DFT results

Within r2SCAN meta-GGA, AlCr2Fe4Ga (space group P-4m2, No. 115) (remark: another spin order may be lower) is found to have a total spin moment of 15.05 μB per formula unit.
Within r2SCAN meta-GGA, CuSnTi2 (space group I4/mmm, No. 139) is found to have a total spin moment of 0.01 μB per formula unit.
Within r2SCAN meta-GGA, GaMnPt (space group F-43m, No. 216) is found to have a total spin moment of 0.00 μB per formula unit.
Within r2SCAN+rVV10, As4Cd2GeSn (space group I-4, No. 82) is found to have a total spin moment of 0.00 μB per formula unit.
GaSc2Te (space group Cmcm, No. 63) was studied in DFT (PBEsol), where its total spin moment equals 0.00 μB per formula unit.
Within r2SCAN meta-GGA, AlAu2Hf (space group Fm-3m, No. 225) is found to have a total spin moment of 0.00 μB per formula unit.
Within r2SCAN meta-GGA, Ca4SnO5 (space group P21/c) is found to have a total spin moment of 0.00 μB per formula unit.
Within r2SCAN+rVV10, BrCu (space group P63/mmc, No. 194) is found to have a total spin moment of 0.00 μB per formula unit.
RhS32Ti15 (space group R3m, No. 160) was studied in r2SCAN meta-GGA, where its total spin moment equals 0.00 μB per formula unit.
Within r2SCAN meta-GGA, B2 HfPt (space group Pm-3m) is found to have a total spin moment of 0.00 μB per formula unit.
MnPt (space group Pmma) was studied in PBEsol+SOC, where its total spin moment equals 0.00 μB per formula unit.
Ba2LaRuO6 (space group P-1) was studied in B3PW91 (remark: not the ground state), where its total spin moment equals 3.0 μB per formula unit.
N2O2PTa (space group Cc, No. 9) was studied in r2SCAN+rVV10, where its total spin moment equals 0.00 μB per formula unit.
Within r2SCAN meta-GGA, NW (space group Pnma, No. 62) is found to have a total spin moment of 0.00 μB per formula unit.
AgBO2 (space group P21/c, No. 14) was studied in r2SCAN meta-GGA, where its total spin moment equals 0.00 μB per formula unit.
Fe3La2Ru3Si4 (space group P2/m, No. 10) was studied in DFT (PBEsol) (remark: another spin order may be lower), where its total spin moment equals 3.88 μB per formula unit.